First-principles data

[r2SCAN+rVV10] C₆H₅ClIN in P2₁2₁2₁: theoretical VBM–CBM gap = 3.2 eV
[SevenNet-l3i5 (machine-learned potential)] Ga₂AuPd in P4/mmm (remark: doubtful: it relaxed to a cell whose proportions differ from the given one's by over 8%): formation energy from the elements = -0.3 eV/atom
[r2SCAN + SOC] YScB₂O₆ in R3̄, CB electrons: Seebeck coefficient S at T = 600 K and doping concentration 1e+18 cm⁻³ = -751 uV/K, Seebeck coefficient S at T = 600 K and doping concentration 1e+19 cm⁻³ = -553 uV/K, Seebeck coefficient S at T = 600 K and doping concentration 1e+20 cm⁻³ = -356 uV/K, Seebeck coefficient S at T = 600 K and doping concentration 1e+21 cm⁻³ = -167 uV/K
[rSCAN] InAsO4 in P21/c: average electron effective mass = 0.23 m₀
[r2SCAN+rVV10] Pt(111) on BN(0001) (layered boron nitride structure): interfacial distance = 3.23 Å
[r2SCAN+rVV10 shifted to the HSE06 gap] AlCuCl₅ in C2/c: theoretical onset–gap separation (E_onset − E_gap) = 0.10 eV, threshold energy for direct absorption of 10 per micrometer = 2.60 eV, α_direct at λ = 589 nm = 0.00 per μm, photovoltaic efficiency limit of a 0.5 μm film from direct optical transitions = 11.4 %
[r²SCAN] NiCa₃P₄ in Immm: G-modulus = 38.3 GPa, E = 97.2 GPa, Poisson's ratio ν = 0.27, calculated density = 3.02 g/cm^3, K = 69.1 GPa, elastic anisotropy index Aᵁ = 0.53
[r²SCAN] AlYSi in Cmcm: yttrium 4d density of states at the Fermi energy per eV per yttrium atom = 0.40, aluminum 3p density of states at the Fermi energy per eV per aluminum atom = 0.095, silicon 3p density of states at the Fermi energy per eV per silicon atom = 0.23